First-principles data

## Co3GaAl3 [R-3m]
r2SCAN results
convex hull distance ΔE_hull: 111 meV per atom
atomisation energy per atom: 4.32 eV/atom
N(EF): 0.37 per eV per atom
γ_band: 6.09 mJ/(mol K²)
ρ_calc: 6.06 g/cc

## Ti3MoGa [Cmcm]
r2SCAN results
convex hull distance ΔE_hull: 41 meV per atom
atomisation energy per atom: 4.80 eV/atom
N(EF): 0.91 per eV per atom
γ_band: 10.70 mJ/(mol K²)
ρ_calc: 6.46 g/cc

## KFeZrS3 [Cmcm]
r2SCAN results
convex hull distance ΔE_hull: 0.0 meV per atom
atomisation energy per atom: 4.78 eV/atom
N(EF): 0.25 per eV per atom
γ_band: 3.48 mJ/(mol K²)
ρ_calc: 3.57 g/cc

## Ag2ZnSnTe3S [Cm]
r2SCAN+rVV10 results
convex hull distance ΔE_hull: 100 meV per atom
atomisation energy per atom: 3.02 eV/atom
N(EF): 0.006 per eV per atom
γ_band: 0.120 mJ/(mol K²)
ρ_calc: 5.82 g/cc
formation energy with SOC: -0.258 eV/atom

## YbAu2Si2 [I4/mmm]
r2SCAN results
convex hull distance ΔE_hull: 0.0 meV per atom
atomisation energy per atom: 4.19 eV/atom
N(EF): 0.41 per eV per atom
γ_band: 4.85 mJ/(mol K²)
ρ_calc: 11.21 g/cc
formation energy with SOC: -0.577 eV/atom

## ZrNiP [P-6m2]
r2SCAN results
convex hull distance ΔE_hull: 0.0 meV per atom
atomisation energy per atom: 5.83 eV/atom
N(EF): 0.60 per eV per atom
γ_band: 4.23 mJ/(mol K²)
ρ_calc: 6.80 g/cc

## AgGeSeS2 [C2/m]
r2SCAN+rVV10 results
convex hull distance ΔE_hull: 86 meV per atom
atomisation energy per atom: 3.42 eV/atom
N(EF): 0.48 per eV per atom
γ_band: 5.70 mJ/(mol K²)
ρ_calc: 4.65 g/cc

## MgAu3 [Cmcm]
r2SCAN results
convex hull distance ΔE_hull: 0.0 meV per atom
atomisation energy per atom: 3.40 eV/atom
N(EF): 0.24 per eV per atom
γ_band: 2.32 mJ/(mol K²)
ρ_calc: 14.8 g/cc
formation energy with SOC: -0.417 eV/atom

## Y2TaPt4Si3 [P-4m2]
r2SCAN results
convex hull distance ΔE_hull: 61 meV per atom
atomisation energy per atom: 6.37 eV/atom
N(EF): 0.49 per eV per atom
γ_band: 11.6 mJ/(mol K²)
ρ_calc: 11.35 g/cc
formation energy with SOC: -1.076 eV/atom

## LaAlSn [P3m1]
r2SCAN results
convex hull distance ΔE_hull: 0.0 meV per atom
atomisation energy per atom: 4.28 eV/atom
N(EF): 0.09 per eV per atom
γ_band: 0.66 mJ/(mol K²)
ρ_calc: 5.79 g/cc
formation energy with SOC: -0.690 eV/atom

## RuPd8 [I4/mmm]
r2SCAN results
convex hull distance ΔE_hull: 36 meV per atom
atomisation energy per atom: 4.31 eV/atom
N(EF): 0.93 per eV per atom
γ_band: 19.71 mJ/(mol K²)
ρ_calc: 11.74 g/cc

## Ti6RhPt5 [C2/m]
r2SCAN results
convex hull distance ΔE_hull: 18 meV per atom
atomisation energy per atom: 6.12 eV/atom
N(EF): 0.61 per eV per atom
γ_band: 17.4 mJ/(mol K²)
ρ_calc: 12.38 g/cc
formation energy with SOC: -0.948 eV/atom

## NbFeRuZn [I-4m2]
r2SCAN results
convex hull distance ΔE_hull: 122 meV per atom
atomisation energy per atom: 4.83 eV/atom
N(EF): 0.66 per eV per atom
γ_band: 6.24 mJ/(mol K²)
ρ_calc: 9.22 g/cc

## SrAg2CrF8 [P2/m]
r2SCAN+U results
convex hull distance ΔE_hull: 48 meV per atom
N(EF): 0.09 per eV per atom
γ_band: 2.5 mJ/(mol K²)
ρ_calc: 4.99 g/cc

## FePd5Zn2 [Pbam]
r2SCAN results
convex hull distance ΔE_hull: 24 meV per atom
atomisation energy per atom: 3.88 eV/atom
N(EF): 0.37 per eV per atom
γ_band: 6.96 mJ/(mol K²)
ρ_calc: 10.44 g/cc

## Zr3InN [C2/m]
r2SCAN results
convex hull distance ΔE_hull: 75 meV per atom
atomisation energy per atom: 5.84 eV/atom
N(EF): 0.37 per eV per atom
γ_band: 4.35 mJ/(mol K²)
ρ_calc: 7.07 g/cc